Computed values

| Crystal | Space group | Theory | Result |
|---|---|---|---|
| Nb2TiVO8 | Cmm2 | r2SCAN | unit-cell volume 267.3 Å³; number of atoms in the cell 24 |
| BaSrTlInI6 | No. 146 | SevenNet-l3i5 (machine-learned potential) | unit-cell volume (hexagonal axes, 30 atoms) 1540 Å³ |
| K2HgSnS4 | I-42m | HSEsol | volume of the conventional unit cell 400.6 Å³; number of formula units Z 2 |
| Hf2Al | No. 140 | LDA | cell volume V (12 atoms) 230.4 Å³ |